| Formula | Space group | System | Method | Remark | Result |
|---|---|---|---|---|---|
| NiO8P2Sr2 | P21/c, #14 | - | HSE06 hybrid DFT | - | electronic permittivity 2.72; refractive index 1.65; birefringence 0.030; reflectance below the gap 0.060; electronic polarisability 15.2 Å³ per formula unit |
| NbPtS6Sn | P3m1, #156 | - | HSE06 hybrid DFT | - | calculated band gap 0.00 eV |
| Hf2RuTa3 | P63/mmc, #194 | - | r2SCAN meta-GGA | - | shear modulus 85.8 GPa; Young's modulus 223 GPa; Poisson ratio 0.30; density 14.6 g/cm³; hydrostatic bulk modulus 187 GPa; universal anisotropy index 0.02 |
| Br6Cs2Pu | P-3m1, #164 | - | DFT (PBEsol) | doubtful: the gap is so narrow that the bands may be inverted | hole mass (harmonic mean over directions) 3.475 m_e |
| Al7CoPd4 | Fd-3m, #227 | far pair | DFT (PBEsol) | doubtful | interaction energy of the pair (negative for attraction) 0.189 eV |
| MgPtSi | Pnma, #62 | (001) facet, top layer Mg, then Si | r2SCAN meta-GGA | - | surface energy 1.38 J/m² |
| Ag5O4Si | Pnnm, #58 | (010) facet, top layer O, then 2 O | r2SCAN meta-GGA | - | surface energy 0.62 J/m² |
| Ag2K2Te3 | Cmcm, #63 | - | r²SCAN+rVV10 | - | states at Fermi level with spin-orbit coupling 0.08 per eV per atom |
| Bi2Ca2In | P63/mmc, #194 | - | r²SCAN+rVV10 | - | interband ε2 (3 eV) 14; interband ε2 (5 eV) 6.0 |
| lithium chloride (100) [Fm-3m]/copper niobium selenide (100) [P-43m] stack | - | - | r²SCAN+rVV10 | - | shortest distance across 2.21 Å |
| ilmenite-type MgSnO3 | R-3 | holes | HSE06 with spin–orbit coupling | - | highest power factor over relaxation time (300 K) 30 ×10¹⁰ W/(m K² s); highest power factor over relaxation time (600 K) 46 ×10¹⁰ W/(m K² s); highest power factor over relaxation time (900 K) 48 ×10¹⁰ W/(m K² s) |
| LaNd2TaO7 | Cmcm | ion: O, by: vacancy, directions: 1 | HSE06 (on a learned potential's structures, which DFT didn't relax again where its forces were small, with any size correction from that potential's own relaxations, and in HSE06's lattice) | here with no correction for the supercell's size | migration barrier for O by vacancies along the easiest path, by HSE06 1.11 eV |
| CoLa2Mg | C2/m, #12 | - | r2SCAN meta-GGA | - | density 5.38 g/cm³ |
| In4IrSc5 | P4/mmm, #123 | - | r2SCAN meta-GGA | - | volume 21.2 Å³ per atom |
| Cs3AuSe2 | R-3c | - | r²SCAN+rVV10 | - | bulk over shear modulus 3.88; longitudinal sound speed 2.17 km/s; transverse sound speed 0.95 km/s; mean sound speed 1.07 km/s; Debye temperature 91 K; minimum lattice thermal conductivity 0.18 W/(m K) |
| CaCu9Y2 | R-3m, #166 | - | r2SCAN meta-GGA | - | absorption of a small sphere in water (400 to 700 nm) 25 μm²/μm³; absorption of a small sphere in water (700 to 1350 nm) 3.7 μm²/μm³ |
| amorphous GeAsTeSe (atomic ratio Ge:As:Te:Se = 41:21:22:16) | - | - | r²SCAN+rVV10 | a learned potential made the glass; this method failed its lab check; its conductivities tend to be low | Allen-Feldman thermal conductivity (100 K) 0.159 W/(m K); Allen-Feldman thermal conductivity (150 K) 0.168 W/(m K); Allen-Feldman thermal conductivity (200 K) 0.172 W/(m K); Allen-Feldman thermal conductivity (250 K) 0.174 W/(m K); Allen-Feldman thermal conductivity (400 K) 0.176 W/(m K); Allen-Feldman thermal conductivity (500 K) 0.177 W/(m K) |
| Br3CeK | C2/m, #12 | - | r²SCAN+U shifted to the HSE06 gap | - | calculated onset above band gap 0.32 eV; onset of direct absorption at 10 per μm 1.40 eV |
| CuTa | Cmcm, #63 | - | DFT-LDA | - | calculated band gap 0.00 eV |
| W2SSeTe2 | P3m1 | - | r²SCAN+rVV10 | - | calculated band gap 0.33 eV |
| CoS8Ti4 | C2/m, #12 | - | r2SCAN meta-GGA | doubtful | energy of formation -1.46 eV per atom |
| C24H22CuN4O10S2 | P-1, #2 | - | r²SCAN+rVV10 | - | distance to the next valence band of its spin 0.30 eV; distance to the valence top of the other spin 0.32 eV |
| BiF7Sn | P21/c, #14 | - | r²SCAN shifted to the HSE06 gap with spin–orbit coupling | - | refractive index at 589 nm (perpendicular to the ab plane) 1.63; refractive index at 589 nm (along b) 1.63; refractive index at 589 nm (along a) 1.65 |
| Na2S3Zr | C2/m, #12 | - | r2SCAN meta-GGA | - | volume 20.9 Å³ per atom |
| Pt2S3Se | C2/m | sheet, 1 layer | HSE06+D3 | - | mean distance to the nearest neighbour 2.389 Å; height between the outermost atoms 2.904 Å; lattice constant a 3.549 Å; lattice constant b 12.29 Å |
| FeGeMg | Pnma, #62 | - | r2SCAN meta-GGA | - | energy of formation -0.10 eV per atom |
| Fe3O4F2 | C2/m | - | r²SCAN with spin–orbit coupling | - | magnetic anisotropy constant 0.49 MJ/m³; magnetic anisotropy energy 0.098 meV per magnetic atom |
| F5H2NTe | P21, #4 | - | r²SCAN+rVV10 shifted to the HSE06 gap | - | refractive index at long wavelengths 1.52; electronic permittivity 2.31; refractive index at 589 nm 1.53; birefringence at long wavelengths 0.036; birefringence at 589 nm 0.044; Abbe number 55 |
| MgRb2SnTe4 | I-42m, #121 | - | r²SCAN+rVV10 | - | volume 35.7 Å³ per atom |
| Mg16GaAl12 | R3m | - | r2SCAN meta-GGA | - | volume 19.6 Å³ per atom |
| NaO2RbZn | C2/c, #15 | - | r2SCAN meta-GGA | - | lowest optical phonon at the zone centre (negative if imaginary) 60.39 cm⁻¹ |
| CrMo2V | P4/mmm, #123 | - | r2SCAN meta-GGA | - | colour CIELAB (L*) 83; colour CIELAB (a*) -1; colour CIELAB (b*) 4; colour CIELAB (C*) 4 |